Simulation summary

At the r2SCAN meta-GGA level, the (100) surface of TiSnO4 (space group Cmmm) (ending in O over TiSnO2) shows an occupied surface-state energy relative to the VBM of 0.44 eV and a direction-averaged surface stress (tensile positive) of 1.0 N/m.
According to r2SCAN meta-GGA, triclinic Zr$_{13}$Co$_2$ (space group P-1) (remark: metallic, and in good metals electrons carry most of the heat) has a ratio of bulk modulus to shear modulus of 3.70, a longitudinal sound velocity of 4.42 km s⁻¹, a transverse sound velocity of 1.97 km s⁻¹, a v$_m$ of 2.22 km s⁻¹, a Debye temperature θ$_D$ of 237 K and a glass limit of κ$_{lat}$ of 0.60 W/(m K).
At the r2SCAN+rVV10 level, the 2D heterostructure PtTe$_2$/ZrSeS (remark: unreliable, as it has next to no gap) shows an interlayer adhesion energy of 14.5 meV/Å^2, an interlayer separation of 3.48 Å and an interface dipole barrier of -0.328 eV.
According to r2SCAN+rVV10 with HSE06 band edges, the Ti$_2$CCl$_2$/ML phosphorene contact (remark: this method failed a lab check: a barrier's change between two contacts, against spectra) has an n-type Schottky barrier of 0.815 eV and a p-type Schottky barrier of 0.702 eV.
At the r2SCAN meta-GGA level, CaPtF6 (space group R-3) shows a minimum platinum–fluorine bond distance d$_{min}$ of 1.94 Å and a minimum calcium–fluorine bond distance d$_{min}$ of 2.26 Å.
At the PET-OMat-S (machine-learned potential) level, monoclinic BiSbIn$_2$S$_6$ (space group Pm) shows an arithmetic mean of the Voigt and Reuss shear moduli of 17.85 GPa, an E$_{Hill}$ of 45.09 GPa, an ω$_{max}$(Γ) of the simulation cell of 284.1 cm^-1, a polycrystalline Poisson's ratio ν (Hill average) of 0.263, a longitudinal sound velocity v$_l$ (polycrystalline) of 3.399 km s⁻¹ and a polycrystalline transverse sound velocity of 1.927 km s⁻¹.
At the HSE06+D3 level, an atomically thin sheet of rhombohedral Al$_2$B$_4$N$_5$P (space group R3) (1-layer slab) shows a computed band gap E$_g$ of 2.90 eV.
At the Boltzmann equation in PET-MAD, on a structure that the potential relaxed and DFT didn't level, MgBeSe2 (space group P-4m2) (temperature: 300) shows an orientationally averaged κ$_{ph}$ at T = 300 K from the BTE with MLIP force constants of 28.53 W/(m K), a lattice thermal conductivity along the most conductive direction at 300 K from the Boltzmann transport equation with a machine-learned potential of 30.56 W/(m K), a lattice thermal conductivity along the least conductive direction at 300 K (BTE, machine-learned potential) of 24.46 W/(m K), a MLIP-based Boltzmann-transport lattice thermal conductivity anisotropy (highest/lowest direction) at 300 K of 1.25, a direction-averaged LTC in the isotopically pure limit at 300 K (MLP-based phonon BTE) of 31.72 W/(m K) and a mean relative phonon linewidth at 300 K (BTE, machine-learning potential) of 0.70 %.
According to r2SCAN meta-GGA, Ba₂PbCeO₆ (space group R3̄) has an electric field gradient V$_{zz}$ at Ce of 3.91 ×10²¹ V/m², an electric field gradient asymmetry η at the cerium nucleus of 0.00, an electric field gradient V$_{zz}$ at O of 6.09 ×10²¹ V/m², an electric field gradient asymmetry η at the oxygen nucleus of 0.17, a magnitude of C$_Q$(O) of 3.77 MHz and a highest nuclear quadrupole resonance frequency of oxygen of 1.12 MHz.
At the r2SCAN+rVV10 level, cubic Ir(100) grown on monoclinic Ga$_2$O$_3$(100) (remark: this method failed a lab check: work of separation) shows a W$_{sep}$ of 1.12 J m-2.
According to PET-OMAD-S (machine-learned potential), MgBe3S2Te2 (space group Amm2) has a bulk modulus K of 59 GPa.
At the r2SCAN meta-GGA level, orthorhombic LaPd$_3$Ga (space group Imma) shows a minimum palladium–gallium bond distance d$_{min}$ of 2.51 Å and a minimum lanthanum–palladium bond distance d$_{min}$ of 3.10 Å.